Formula & Symmetry & Functional & Result \\
\hline
CsTeF$_{5}$ & Pbcm & r²SCAN+rVV10 & unit cell volume 529.2 Å³; number of atoms in the cell 28 \\
Sc$_{4}$CSe$_{2}$S & Cmmm & PET-MAD-S 1.6 (machine-learned potential) & unit cell volume (16 atoms) 288.7 Å³; volume per atom 18.04 Å³ \\
Nb$_{2}$W$_{3}$Mo & Imma & DFT-r2SCAN & unit cell volume 395.0 Å³; number of formula units Z 4 \\
zinc-blende CdSe & F-43m & PET-OMat-S+D3(BJ) (machine-learned potential) & unit cell volume (Z = 4) 229.6 Å³; volume per atom 28.70 Å³ \\
SnReTe4 & P2/m & DFT-PBEsol & unit cell volume 163.0 Å³; number of formula units Z 1 \\
Sc$_{3}$AlSe$_{4}$Te$_{2}$ & C2 & MACE-MPA-0 (machine-learned potential) & unit cell volume (20 atoms) 535.6 Å³ \\
Na$_{2}$SnICl$_{3}$ & Amm2 & DFT-PBEsol & unit cell volume (Z = 2) 398.5 Å³ \\
MgSrF2 & R-3m & DFT (LDA) & unit cell volume (hexagonal axes) 213.3 Å³; number of atoms in the cell 12 \\
In$_{3}$Al$_{3}$As$_{5}$P & Cm & DFT-r2SCAN & unit cell volume 600.5 Å³; number of formula units Z 2 \\
fluorite-type CoSi$_{2}$ & - & SOGGA & unit cell volume 148.7 Å³; number of atoms in the cell 12 \\
Ru$_{2}$WSi & P4/mmm & DFT-r2SCAN & unit cell volume (4 atoms) 53.84 Å³; volume per atom 13.46 Å³ \\
Hf$_{4}$Ni$_{3}$P$_{8}$ & P-4m2 & SevenNet-l3i5 (machine-learned potential) & unit cell volume (Z = 1) 223.6 Å³ \\
rock-salt ScS & - & DFT-r2SCAN & unit cell volume 142.0 Å³; number of formula units Z 4 \\
YGa$_{12}$ & Fm-3m & OFR2 & unit cell volume 1142 Å³; number of atoms in the cell 52 \\
MoCrPt$_{6}$ & P4/mmm & DFT-PBEsol & unit cell volume 118.3 Å³; number of atoms in the cell 8 \\
YTa3N6 & Ia-3 & DFT-r2SCAN & unit cell volume 995.2 Å³; number of atoms in the cell 80 \\
ScRhNiGa & F-43m & mBEEF & unit cell volume (Z = 4) 228.6 Å³ \\
W$_{2}$SeTe$_{3}$ & P-3m1 & PBE+D3(BJ) & unit cell volume 277.3 Å³; number of formula units Z 2 \\
Al3SbP2 & Cc & r²SCAN+rVV10 & unit cell volume (24 atoms) 550.6 Å³; volume per atom 22.94 Å³ \\
HfSnO$_{4}$ & P2/c & DFT-r2SCAN & unit cell volume (12 atoms) 166.2 Å³ \\
SrAl$_{2}$Si$_{2}$ & P-3m1 & rev-vdW-DF2 & unit cell volume (5 atoms) 112.4 Å³ \\
GaBiSe4 & Cmmm & TPSS & unit cell volume 332.7 Å³; number of formula units Z 2 \\
cubic double perovskite Ba$_{2}$MgWO$_{6}$ & - & DFT-r2SCAN & unit cell volume 533.2 Å³; number of atoms in the cell 40 \\
NbTa & Cmmm & PET-OMAD-S (machine-learned potential) & unit cell volume 70.47 Å³; number of formula units Z 2; volume per atom 17.62 Å³ \\